| Crystal | Space group | Theory | Bare Drude plasma energy [eV] | Minimum Drude plasma frequency over polarization directions [eV] | Lowest plasmon frequency [eV] | α_s (opaque sample) [%] | Luminous transmittance of a 10 nm thick film [%] | Width of the hyperbolic frequency range [eV] |
|---|---|---|---|---|---|---|---|---|
| Y3AgIn2 | P-3m1 | r2SCAN | 2.36 | 2.18 | 11.95 | 46 | 24 | 0.00 |
| rhombohedral ThReI (thorium rhenium iodide) | R3̄m | r2SCAN+rVV10 | 2.22 | 0.17 | 15.49 | 62 | 39 | 0.08 |